Task: estimate the r²SCAN+rVV10 result for La4ZnSb2 in I-42d.
Answer: bulk modulus 52 GPa